Calculated properties

Q: What does PET-OMat-S (machine-learned potential) give for Ni2GeSi (space group Pmc21)?
A: The unit cell volume (8 atoms) is 103.1 Å³.

Task: estimate the PBEsol result for CdSiO3 (space group Ibam).
Answer: unit cell volume 536.4 Å³ and number of atoms in the cell 40

Task: estimate the LAK result for TaNbPd intermetallic (space group P4/nmm).
Answer: unit cell volume 107.0 Å³ and number of formula units Z 2

Q: What does r2SCAN+U give for CoHfO3 (cobalt hafnium oxide) (space group R-3)?
A: The unit cell volume (hexagonal axes, 30 atoms) is 346.8 Å³.

Task: estimate the MACE-MPA-0 (machine-learned potential) result for TiCoCu2 (space group Pmmm).
Answer: unit cell volume (Z = 1) 51.02 Å³

Q: What does MACE-MPA-0 (machine-learned potential) give for TaZnNdSrO6 (space group F-43m) (remark: not the ground state)?
A: The unit cell volume (Z = 4) is 521.7 Å³.

Q: What does r2SCAN give for HfSb2 (hafnium antimonide) (space group I4/mcm)?
A: The unit cell volume (12 atoms) is 286.9 Å³.

Q: What does r2SCAN give for Au2Ga intermetallic (space group Cmc2_1)?
A: The unit cell volume (Z = 8) is 412.6 Å³ and the volume per atom is 17.19 Å³.

Task: estimate the PBE0 result for Al3Sc2Y3O12 garnet.
Answer: unit cell volume (160 atoms) 1870 Å³

Q: What does PBEsol give for Mn3CuF8 (manganese copper fluoride) (space group P2/m)?
A: The unit cell volume is 147.5 Å³, the number of atoms in the cell is 12 and the volume per atom is 12.29 Å³.

Task: estimate the r2SCAN result for Cu2AuBiSe4 (copper gold bismuth selenide) (space group I-42m).
Answer: unit cell volume 396.1 Å³ and number of atoms in the cell 16

Task: estimate the PET-OMat-S (machine-learned potential) result for BiHg2SbO6 (space group R-3).
Answer: unit cell volume (hexagonal axes) 439.2 Å³, number of atoms in the cell 30 and volume per atom 14.64 Å³

Q: What does LDA give for AlTi4N5 (aluminum titanium nitride) (space group R-3m)?
A: The unit cell volume (hexagonal axes, Z = 6) is 534.0 Å³.

Task: estimate the r2SCAN+rVV10 result for Cu2CTe3 (space group P2_1/m).
Answer: unit cell volume 1614 Å³ and number of formula units Z 12

Q: What does r2SCAN give for half-Heusler CoTiSb (space group F-43m)?
A: The unit cell volume is 200.5 Å³ and the number of formula units Z is 4.

Q: What does PET-OMAD-S (machine-learned potential) give for HfPbGe2 (hafnium lead germanide) (space group P-4m2)?
A: The unit cell volume is 119.4 Å³ and the number of formula units Z is 1.

Q: What does r2SCAN give for ZrTiGe2Sb2 (space group P4mm)?
A: The unit cell volume is 120.0 Å³ and the number of formula units Z is 1.

Q: What does r2SCAN+D3 give for α-NaFeO2-type BiKSe2?
A: The unit cell volume (hexagonal axes) is 358.7 Å³, the number of atoms in the cell is 12 and the volume per atom is 29.89 Å³.

Q: What does r2SCAN give for Rb2Sc4O7 (rubidium scandium oxide) (space group P-31m)?
A: The unit cell volume is 189.8 Å³ and the number of formula units Z is 1.

Task: estimate the PBE result for V2CrB2 (vanadium chromium boride) (space group P4/mbm).
Answer: unit cell volume 95.50 Å³ and number of atoms in the cell 10

Q: What does vdW-DF3-opt1 give for LaYCN2O2 (space group P3m1)?
A: The unit cell volume is 105.7 Å³ and the number of atoms in the cell is 7.

Q: What does PBEsol give for MoAl5 intermetallic (space group R-3c)?
A: The unit cell volume (hexagonal axes) is 546.4 Å³ and the number of formula units Z is 6.

Q: What does PBEsol give for W3Al4 intermetallic (space group I4/mmm)?
A: The unit cell volume (14 atoms) is 212.5 Å³.

Task: estimate the r2SCAN result for RhPdH4 (rhodium palladium hydride) (space group P4/mmm).
Answer: unit cell volume 42.06 Å³, number of formula units Z 1 and volume per atom 7.010 Å³